DFT results

crystal; symmetry; method; result
F6 Ge1 Li2; #162; SevenNet-l3i5 (machine-learned potential); conventional cell volume (9 atoms) 92.63 Å³
Ag3 W5; #12; PET-OMat-S (machine-learned potential); "conventional cell volume 265.4 Å³; number of formula units Z 2"
half-Heusler ScAuSn; F-43m; PBE; conventional cell volume (12 atoms) 276.2 Å³
Te11 Zr10; #160; r2SCAN; conventional cell volume (hexagonal axes, 63 atoms) 1596 Å³
Mo1 N1 W1; #74; r2SCAN+SOC; "conventional cell volume (Z = 4) 145.6 Å³; volume per atom 12.13 Å³"
Ca1 O8 Sn2 Sr3; #6; MACE-MPA-0 (machine-learned potential); "conventional cell volume 208.3 Å³; number of atoms in the cell 14"
In2 Mg1 Sc9; #123; r2SCAN; "conventional cell volume 282.7 Å³; number of atoms in the cell 12"
Al1 Ga1 In1 P3; #156; PBE; "conventional cell volume 276.5 Å³; number of atoms in the cell 12"
diamond cubic Si; Fd-3m; SevenNet-l3i5 (machine-learned potential); "conventional cell volume 163.4 Å³; number of atoms in the cell 8"
51R-SiC; R3m; non-SCC DFTB (tight binding); "conventional cell volume (hexagonal axes, 102 atoms) 1075 Å³; volume per atom 10.54 Å³"
La5B2N6; C2/m; r2SCAN+rVV10; "conventional cell volume 401.4 Å³; number of atoms in the cell 26"
Ga3 Mn2 Sc1; #123; r2SCAN; conventional cell volume (Z = 1) 93.60 Å³